DFT results

TaRuSr2O6 (Fm-3m, cubic)
functional: DFT-r2SCAN
states at the Fermi level per eV per atom of its element (Sr 4d): 0.035
states at the Fermi level per eV per atom of its element (Ru 4d): 2.28
states at the Fermi level per eV per atom of its element (Ta 5d): 0.050
states at the Fermi level per eV per atom of its element (O 2p): 0.13

LaZnAl (Ima2)
functional: DFT-r2SCAN
states at the Fermi level per eV per atom of its element (La 5d): 0.51
states at the Fermi level per eV per atom of its element (La 4f): 0.055
states at the Fermi level per eV per atom of its element (Zn 3d): 0.007
states at the Fermi level per eV per atom of its element (Al 3p): 0.15

Ir5MnMg2B2 (P4/mbm, tetragonal)
functional: DFT-r2SCAN
states at the Fermi level per eV per atom of its element (Mn 3d): 0.41
states at the Fermi level per eV per atom of its element (Ir 5d): 0.30
states at the Fermi level per eV per atom of its element (B 2p): 0.18

Zn5Au4Y2 (Fmmm, orthorhombic)
functional: DFT-r2SCAN
states at the Fermi level per eV per atom of its element (Y 4d): 0.66
states at the Fermi level per eV per atom of its element (Au 5d): 0.036
states at the Fermi level per eV per atom of its element (Zn 3d): 0.005